Q: What does r2SCAN give for CoTa2As (P2_1/m, #11)?
A: The Co-site μ_spin magnitude (incl. SOC) is 0.66 Bohr magnetons and the net spin moment with SOC is 0.70 μB per formula unit.

Task: estimate the r2SCAN result for AlHfSc2 (P4/mmm, #123).
Answer: Sc-site μ_spin magnitude (incl. SOC) 0.33 Bohr magnetons, Hf-site μ_spin magnitude (incl. SOC) 0.48 Bohr magnetons and net spin moment with SOC 1.64 μB per formula unit

Task: estimate the r2SCAN result for Ni14CrW (P4/mmm, #123).
Answer: Cr-site μ_spin magnitude (incl. SOC) 2.64 Bohr magnetons and net spin moment with SOC 2.79 μB per formula unit

Task: estimate the r2SCAN result for La4UN5 (I4).
Answer: U-site μ_spin magnitude (incl. SOC) 0.73 Bohr magnetons

Q: What does r2SCAN give for GaIrCoZr (F-43m, #216)?
A: The Co-site μ_spin magnitude (incl. SOC) is 1.52 Bohr magnetons.

Q: What does r²SCAN+rVV10 give for ZrU2K2Se6 (C2/m, #12)?
A: The U-site μ_spin magnitude (incl. SOC) is 2.35 Bohr magnetons, the Zr-site μ_spin magnitude (incl. SOC) is 0.28 Bohr magnetons and the net spin moment with SOC is 5.78 μB per formula unit.

Task: estimate the r2SCAN result for HfNbMn2 (I4/mmm).
Answer: Mn-site μ_spin magnitude (incl. SOC) 3.48 Bohr magnetons

Q: What does r²SCAN+U give for NiSb3(PO4)6 (R3)?
A: The Ni-site μ_spin magnitude (incl. SOC) is 2.17 Bohr magnetons and the net spin moment with SOC is 2.99 μB per formula unit.

Task: estimate the r²SCAN+U result for NaFeAmWO6 (P21).
Answer: Fe-site μ_spin magnitude (incl. SOC) 3.43 Bohr magnetons, Am-site μ_spin magnitude (incl. SOC) 5.23 Bohr magnetons and net spin moment with SOC 1.84 μB per formula unit

Q: What does r2SCAN give for Pt4Pd4Fe (I4/mmm, #139)?
A: The Fe-site μ_spin magnitude (incl. SOC) is 3.54 Bohr magnetons, the Pd-site μ_spin magnitude (incl. SOC) is 0.29 Bohr magnetons, the Pt-site μ_spin magnitude (incl. SOC) is 0.33 Bohr magnetons and the net spin moment with SOC is 5.79 μB per formula unit.

Q: What does r2SCAN give for Mn3PdPt12 (P4/mmm)?
A: The Mn-site μ_spin magnitude (incl. SOC) is 4.06 Bohr magnetons.

Task: estimate the r²SCAN+U result for NiAgAc2O6 (P2_1/c, #14).
Answer: Ag-site μ_spin magnitude (incl. SOC) 0.25 Bohr magnetons and Ni-site μ_spin magnitude (incl. SOC) 1.06 Bohr magnetons

Task: estimate the r2SCAN result for WGdRaKO6 (F-43m, #216).
Answer: Gd-site μ_spin magnitude (incl. SOC) 6.82 Bohr magnetons and net spin moment with SOC 6.97 μB per formula unit

Task: estimate the r2SCAN result for PtNi4V5 (P4/mmm, #123).
Answer: V-site μ_spin magnitude (incl. SOC) 0.71 Bohr magnetons

Q: What does r2SCAN give for CmCO (C2/m, #12)?
A: The magnitude of the Cm spin magnetic moment with spin-orbit coupling is 6.15 Bohr magnetons.

Q: What does r2SCAN give for CuFrF5 (Immm, #71)?
A: The Cu-site μ_spin magnitude (incl. SOC) is 0.36 Bohr magnetons.

Task: estimate the r²SCAN+rVV10 result for SnPuOSe2 (P4/nmm, #129).
Answer: Pu-site μ_spin magnitude (incl. SOC) 3.93 Bohr magnetons and net spin moment with SOC 4.39 μB per formula unit

Task: estimate the r²SCAN+U result for NaBiCoF6 (P-31c).
Answer: Co-site μ_spin magnitude (incl. SOC) 2.65 Bohr magnetons

Task: estimate the r2SCAN result for Pt6Ni2B (Fm-3m, #225).
Answer: Ni-site μ_spin magnitude (incl. SOC) 1.26 Bohr magnetons

Task: estimate the r²SCAN+U+rVV10 result for SnMn3K4Cl12 (Im-3m, #229).
Answer: Mn-site μ_spin magnitude (incl. SOC) 4.40 Bohr magnetons

Task: estimate the r²SCAN+rVV10 result for spinel MnYb2Se4.
Answer: Yb-site μ_spin magnitude (incl. SOC) 0.55 Bohr magnetons, Mn-site μ_spin magnitude (incl. SOC) 4.22 Bohr magnetons and net spin moment with SOC 3.93 μB per formula unit

Task: estimate the r²SCAN+rVV10 result for AuCs2O2 (I4/mmm, #139).
Answer: Au-site μ_spin magnitude (incl. SOC) 0.23 Bohr magnetons and O-site μ_spin magnitude (incl. SOC) 0.33 Bohr magnetons

Q: What does r2SCAN give for EuCm3V4O16 (C222, #21)?
A: The Eu-site μ_spin magnitude (incl. SOC) is 5.99 Bohr magnetons, the magnitude of the Cm spin magnetic moment with spin-orbit coupling is 6.22 Bohr magnetons and the net spin moment with SOC is 12.85 μB per formula unit.

Task: estimate the r²SCAN+rVV10 result for Tl3Cr2USe6 (C2/m).
Answer: Cr-site μ_spin magnitude (incl. SOC) 3.21 Bohr magnetons, U-site μ_spin magnitude (incl. SOC) 2.00 Bohr magnetons and net spin moment with SOC 8.85 μB per formula unit